Computed values

Y4MgH6 in I4/mmm, tetragonal, compare: mixture by BEEF-vdW => BEEF-vdW formation energy -0.547 eV/atom, formation energy uncertainty from the BEEF-vdW ensemble 0.098 eV/atom, ensemble uncertainty of the reaction energy for formation from the competing phases 4 meV/atom, fraction of the ensemble in which it is lower in energy than the mixture of competing phases 0.0 %